Q: What does DFT (PBEsol) give for Al3CoTi2 (P63/mmc, no. 194)?
A: The unit cell volume is 173.8 Å³ and the number of formula units Z is 2.

Task: estimate the hybrid DFT (HSE06) result for SnCdLi2Te3Se (Cm, no. 8).
Answer: volume of the conventional unit cell 496.6 Å³ and number of atoms in the cell 16

Q: What does GAM give for ordered YHf0.75Zr0.25Sb (C2/m, no. 12)?
A: The cell volume is 602.2 Å³ and the number of atoms in the cell is 24.

Task: estimate the PET-MAD-S 1.6 (machine-learned potential) result for HgCu2SiSe4 (I-42m, no. 121).
Answer: unit-cell volume (16 atoms) 361.0 Å³

Q: What does EAM (force field) give for Pd7Fe2 (Fmmm, no. 69)?
A: The conventional cell volume (Z = 4) is 507.0 Å³.

Q: What does DFT (PBEsol) give for Ga2AlAs2Sb (I-4m2)?
A: The conventional cell volume is 295.9 Å³ and the number of formula units Z is 2.

Q: What does DFT (r2SCAN) give for BeNa2O2 (Ibam, no. 72)?
A: The conventional cell volume is 202.4 Å³, the number of atoms in the cell is 20 and the volume per atom is 10.12 Å³.

Q: What does DFT (PBEsol) give for VB3 (C2/m, no. 12)?
A: The unit cell volume is 121.7 Å³ and the number of formula units Z is 4.